Computed values

| Formula | Symmetry | Case | Theory | Remark | Result |
|---|---|---|---|---|---|
| ScNbS$_4$ (scandium niobium sulfide) | C2/m | - | r2SCAN+rVV10 | - | E above hull 78 meV per atom; atomisation energy per atom 5.36 eV/atom; Fermi-level density of states 0.04 per eV per atom; Sommerfeld constant without mass enhancement 0.60 mJ/(mol K²); volumetric mass density 3.49 g/cc |
| corundum vanadium sesquioxide (V2O3) | - | -3% (10$\bar{1}$0) biaxial strain, out-of-plane dimension fixed | PBEsol+DMFT | - | electronic specific heat coefficient C$_{el}$/T 28.145 mJ/(mol K²) |
| Ba3Ge2B6O16 | P-1 | - | r2SCAN meta-GGA | - | phonon contribution to the entropy (T = 50 K) 40 J/(mol K); phonon contribution to the entropy (T = 100 K) 124 J/(mol K); phonon contribution to the entropy (T = 200 K) 289 J/(mol K); phonon contribution to the entropy (T = 298 K) 432 J/(mol K); phonon contribution to the entropy (T = 600 K) 778 J/(mol K); phonon contribution to the entropy (T = 1000 K) 1085 J/(mol K) |
| molybdenum pentoxide (Mo$_2$O$_5$) | Pmmn | - | r2SCAN+U+rVV10 | - | constant-volume heat capacity at 50 K 16.8 J/(mol K); constant-volume heat capacity at 100 K 51.8 J/(mol K); constant-volume heat capacity at 200 K 100.8 J/(mol K); constant-volume heat capacity at 298 K 127.4 J/(mol K); constant-volume heat capacity at 600 K 158.2 J/(mol K); constant-volume heat capacity at 1000 K 168.0 J/(mol K) |
| Hf$_2$Sn intermetallic | P6$_3$/mmc | - | r2SCAN, harmonic | - | r2SCAN ratio of the top to the bottom of the first phonon gap (1 if gapless) 1; zero-point energy E$_{ZP}$ from r2SCAN phonons 22.5 meV per atom; r2SCAN phonon entropy S$_{ph}$(298 K) 121.2 J/(mol K) |
| lithium manganese hydroxysulfate (LiMn(SO$_4$)(OH)) | P2$_1$/c | - | r2SCAN+U | - | phonon contribution to the entropy (T = 50 K) 9.0 J/(mol K); phonon contribution to the entropy (T = 100 K) 36.0 J/(mol K); phonon contribution to the entropy (T = 200 K) 93.6 J/(mol K); phonon contribution to the entropy (T = 298 K) 144.0 J/(mol K); phonon contribution to the entropy (T = 600 K) 260.1 J/(mol K); phonon contribution to the entropy (T = 1000 K) 360.9 J/(mol K) |
| Fe$_2$Pd$_8$Te (iron palladium telluride) | C2/m | - | r2SCAN meta-GGA | - | E above hull 39 meV per atom; atomisation energy per atom 4.21 eV/atom; Fermi-level density of states 0.60 per eV per atom; Sommerfeld constant without mass enhancement 15.6 mJ/(mol K²); volumetric mass density 10.78 g/cc; formation energy with SOC -0.167 eV/atom |
| melt-quenched amorphous hafnium zirconium strontium oxide (Hf$_{0.51}$Zr$_{0.4}$Sr$_{0.09}$O$_{1.91}$) | - | - | r2SCAN+rVV10 | a learned potential made the glass | lattice vibrational entropy at 300 K 2.44 k_B per atom; vibrational zero-point energy 66.3 meV per atom |
| Y$_3$Rh$_5$Si$_2$ (yttrium rhodium silicide) | P4/mbm | - | r2SCAN meta-GGA | - | E above hull 17 meV per atom; atomisation energy per atom 5.93 eV/atom; Fermi-level density of states 0.27 per eV per atom; Sommerfeld constant without mass enhancement 6.5 mJ/(mol K²); volumetric mass density 7.98 g/cc |
| Au$_2$SbI | C2/m | - | PET-MAD, harmonic, at constant volume, on a structure that the potential relaxed and DFT didn't | - | harmonic vibrational heat capacity at T = 298 K using a machine-learning force field (MLFF) 98.4 J/(mol K) |
| Sr2NF | R-3m | - | r2SCAN meta-GGA | - | constant-volume heat capacity at 50 K 25.2 J/(mol K); constant-volume heat capacity at 100 K 58.0 J/(mol K); constant-volume heat capacity at 200 K 83.2 J/(mol K); constant-volume heat capacity at 298 K 91.2 J/(mol K); constant-volume heat capacity at 600 K 97.6 J/(mol K); constant-volume heat capacity at 1000 K 98.8 J/(mol K) |
| HfNiCu intermetallic | Cmmm | - | r2SCAN meta-GGA | - | E above hull 63 meV per atom; atomisation energy per atom 5.28 eV/atom; Fermi-level density of states 0.34 per eV per atom; Sommerfeld constant without mass enhancement 2.40 mJ/(mol K²); volumetric mass density 11.61 g/cc; formation energy with SOC -0.319 eV/atom |
| Ti$_6$CN | P$\bar{3}$1c | - | r2SCAN meta-GGA | - | phonon contribution to the entropy (T = 50 K) 7.2 J/(mol K); phonon contribution to the entropy (T = 100 K) 38.4 J/(mol K); phonon contribution to the entropy (T = 200 K) 112.0 J/(mol K); phonon contribution to the entropy (T = 298 K) 172.0 J/(mol K); phonon contribution to the entropy (T = 600 K) 296.8 J/(mol K); phonon contribution to the entropy (T = 1000 K) 395.2 J/(mol K) |
| Ca$_3$Co$_2$O$_6$ (calcium cobalt oxide) | R$\bar{3}$c | - | r2SCAN, harmonic, at constant volume | - | lattice specific heat at 298 K in the harmonic approximation (r2SCAN) 218 J/(mol K) |
| Pd6In2As | P-62m | - | r2SCAN meta-GGA | - | E above hull 45 meV per atom; atomisation energy per atom 4.08 eV/atom; Fermi-level density of states 0.34 per eV per atom; Sommerfeld constant without mass enhancement 7.20 mJ/(mol K²); volumetric mass density 10.56 g/cc |
| TaNbC | C2/m | - | r2SCAN meta-GGA | - | E above hull 4 meV per atom; atomisation energy per atom 7.98 eV/atom; Fermi-level density of states 0.23 per eV per atom; Sommerfeld constant without mass enhancement 1.62 mJ/(mol K²); volumetric mass density 11.33 g/cc; formation energy with SOC -0.646 eV/atom |
| σ-Nb$_2$Al | - | - | r2SCAN meta-GGA | - | constant-volume heat capacity at 50 K 12.9 J/(mol K); constant-volume heat capacity at 100 K 38.7 J/(mol K); constant-volume heat capacity at 200 K 61.2 J/(mol K); constant-volume heat capacity at 298 K 68.1 J/(mol K); constant-volume heat capacity at 600 K 72.9 J/(mol K); constant-volume heat capacity at 1000 K 74.1 J/(mol K) |
| MoNiAg2Al6 | Amm2 | -3% uniaxial strain along [100] | PBEsol+DMFT | - | electronic specific heat coefficient C$_{el}$/T 8.98 mJ/(mol K²) |
| Rh$_2$VAl intermetallic | I4/mmm | - | r2SCAN meta-GGA | - | E above hull 46 meV per atom; atomisation energy per atom 5.54 eV/atom; Fermi-level density of states 0.45 per eV per atom; Sommerfeld constant without mass enhancement 4.24 mJ/(mol K²); volumetric mass density 8.68 g/cc |
| Y$_4$NiAu$_3$ intermetallic | Pmm2 | - | r2SCAN meta-GGA | - | E above hull 13 meV per atom; atomisation energy per atom 4.72 eV/atom; Fermi-level density of states 0.63 per eV per atom; Sommerfeld constant without mass enhancement 11.84 mJ/(mol K²); volumetric mass density 9.10 g/cc; formation energy with SOC -0.830 eV/atom |
| HfIrPd$_2$ intermetallic | P4/mmm | - | r2SCAN meta-GGA | - | E above hull 81 meV per atom; atomisation energy per atom 6.21 eV/atom; Fermi-level density of states 0.72 per eV per atom; Sommerfeld constant without mass enhancement 6.80 mJ/(mol K²); volumetric mass density 15.52 g/cc; formation energy with SOC -0.785 eV/atom |
| PdSn$_2$ intermetallic | Fm$\bar{3}$m | - | r2SCAN meta-GGA | - | min. optical phonon freq. at Γ (imag. as negative) 127.1 cm-1; direction-averaged CLTE at 300 K 13.76 ×10⁻⁶ K⁻¹; thermodynamic Grüneisen parameter γ$_{th}$ at 300 K 2.085; Cp (300 K) 75.60 J/(mol K); absolute entropy at 298.15 K 128.91 J/(mol K) |
| YScNi2Al | Imm2 | - | r2SCAN meta-GGA | - | E above hull 20 meV per atom; atomisation energy per atom 4.74 eV/atom; Fermi-level density of states 0.59 per eV per atom; Sommerfeld constant without mass enhancement 6.95 mJ/(mol K²); volumetric mass density 5.32 g/cc |
| HfIrCuIn | F-43m | - | r2SCAN meta-GGA | - | E above hull 72 meV per atom; atomisation energy per atom 5.43 eV/atom; Fermi-level density of states 0.54 per eV per atom; Sommerfeld constant without mass enhancement 5.12 mJ/(mol K²); volumetric mass density 13.67 g/cc; formation energy with SOC -0.482 eV/atom |